First-principles data

According to DFT (r2SCAN), TiMo (space group Pm-3m, cubic) has a unit cell volume of 31.36 Å³ and a number of atoms in the cell of 2.
At the MACE-MPA-0 (machine-learned potential) level, Fe5CoNi2 (space group I4/mmm) shows a volume of the unit cell of 186.2 Å³ and a number of formula units Z of 2.
According to HSE03, Hf2CTe (space group R3m) has a unit-cell volume (hexagonal axes) of 209.4 Å³ and a number of formula units Z of 3.
According to DFT (r2SCAN), Mg₃W₂O₁₀ (space group Pbcn, orthorhombic) has a unit cell volume (60 atoms) of 669.0 Å³.
According to DFT-PBEsol, Au₄Cu₂Zn₃ (space group C2/m, monoclinic) has a unit cell volume (18 atoms) of 264.5 Å³.
At the PET-OMAD-S+D3(BJ) (machine-learned potential) level, Rb4K4Ag4As3P (space group Cm) shows a unit-cell volume of 886.2 Å³, a number of formula units Z of 2 and a volume per atom of 27.69 Å³.
At the DFT-PBEsol level, Nb₅Ni (space group Cmmm, orthorhombic) shows a cell volume (Z = 2) of 196.2 Å³ and a volume per atom of 16.35 Å³.
At the rVV10 level, arsenic (As) (space group C2/m, monoclinic) (remark: doubtful: it relaxed to a cell whose proportions differ from the given one's by over 8%) shows a unit cell volume of 95.36 Å³ and a number of atoms in the cell of 4.
At the MACE-MPA-0 (machine-learned potential) level, In₂GaAl₂B₃P₈ (space group P222, orthorhombic) shows a unit cell volume of 292.9 Å³, a number of atoms in the cell of 16 and a volume per atom of 18.31 Å³.
According to SOGGA11, Gd₆TeO₁₂ (space group R-3, rhombohedral) has a unit cell volume (hexagonal axes) of 833.5 Å³ and a number of formula units Z of 3.
According to DFT (r2SCAN), V2SiO4 (space group Fd-3m) has a conventional cell volume of 552.7 Å³ and a number of formula units Z of 8.
According to DFT (LDA), Ca₂ZnH₆ (space group Fm-3m, cubic) has a unit cell volume of 330.8 Å³, a number of atoms in the cell of 36 and a volume per atom of 9.190 Å³.